DFT results

According to HSE06+TS (on r2SCAN+rVV10's structures), CaSn₂O₃ (Pnma) (scheme: MBD-FI, parts: layers) has a HSE06 exfoliation energy E_exf with TS dispersion correction of 38.6 meV/Å^2.